Simulation summary

Q: What does r²SCAN give for Rh2CuAl2 [P3m1]?
A: The ab-plane electron-phonon resistivity at room temperature is 19.42 μΩ-cm, the c-axis electron-phonon resistivity at room temperature is 38.11 μΩ-cm, the dimensionless electron–phonon coupling λel-ph is 0.374 and the electron mean free path at room temperature is 7.132 nm.